Computed values

Task: estimate the r²SCAN result for Li2Ga7 (space group Cm).
Answer: net magnetic moment 0.00 μB/formula unit

Q: What does r²SCAN give for Ba₂SiH (space group Pmn2₁)?
A: The net magnetic moment is 0.00 μB/formula unit.

Task: estimate the r2SCAN+U result for Zn₂Fe₃RhO₈ (space group P4₃32) (remark: the magnetic order is undecided).
Answer: net magnetic moment 15.00 μB/formula unit

Task: estimate the r2SCAN+rVV10 result for PN₂H (space group P2₁2₁2₁).
Answer: net magnetic moment 0.00 μB/formula unit

Q: What does GGA-PBEsol give for UO2 (space group Fm-3m)?
A: The net magnetic moment is 2.00 μB/formula unit.

Q: What does rMS-RPBEl give for ReHfSe₄ (space group Cmmm) (remark: another spin order may be lower)?
A: The net magnetic moment is 1.24 μB/formula unit.

Q: What does HSE give for Cd₃BeO₄ (space group Pmn2₁)?
A: The net magnetic moment is 0.00 μB/formula unit.

Q: What does GGA-PBEsol give for FeCo (space group R3̄m)?
A: The net magnetic moment is 3.86 μB/formula unit.

Task: estimate the PBE+U result for GdMn₆Sn₆ (space group P6/mmm) (remark: another spin order may be lower).
Answer: net magnetic moment 5.80 μB/formula unit

Task: estimate the r2SCAN+rVV10 result for K3InBr4 (space group Pm-3m).
Answer: net magnetic moment 0.00 μB/formula unit

Task: estimate the r²SCAN result for Rb3K3MnO4 (space group P63mc).
Answer: net magnetic moment 0.00 μB/formula unit

Q: What does r²SCAN give for AgO (space group C2)?
A: The net magnetic moment is 0.00 μB/formula unit.

Q: What does GGA-PBEsol give for Na₂Al₄O₇ (space group P1̄)?
A: The net magnetic moment is 0.00 μB/formula unit.

Q: What does vdW-DF2 give for Cu2Sb-type Mn₂Sb (remark: not the ground state)?
A: The net magnetic moment is 7.17 μB/formula unit.

Q: What does BLYP+U give for Li₂CoMn₃O₈ (space group R3m)?
A: The net magnetic moment is 6.00 μB/formula unit.

Task: estimate the r²SCAN result for Ca₈La₄Ni₃Ti₆N₁₈ (space group I4/mmm) (remark: the magnetic order is undecided).
Answer: net magnetic moment 2.22 μB/formula unit

Q: What does r²SCAN give for SrCdRuO₄ (space group I4mm) (remark: doubtful; another spin order may be lower)?
A: The net magnetic moment is 1.96 μB/formula unit.

Q: What does GGA-PBEsol give for TaWMoCo5 (space group Amm2) (remark: another spin order may be lower)?
A: The net magnetic moment is 0.93 μB/formula unit.

Q: What does GGA-PBEsol give for Tm2In (space group P63/mmc)?
A: The net magnetic moment is 2.80 μB/formula unit.

Q: What does r²SCAN give for Ba₃CaAl₈ (space group Pmma)?
A: The net magnetic moment is 0.00 μB/formula unit.

Q: What does r²SCAN give for CdO (space group Fm-3m)?
A: The net magnetic moment is 0.00 μB/formula unit.

Q: What does r²SCAN give for WGe₂ (space group P6₂22)?
A: The net magnetic moment is 0.00 μB/formula unit.

Q: What does r²SCAN give for Rb13K4CuC18O18N18 (space group P1)?
A: The net magnetic moment is 0.00 μB/formula unit.

Q: What does r2SCAN+U give for NaCu₂UCl₈ (space group P1̄)?
A: The net magnetic moment is 0.00 μB/formula unit.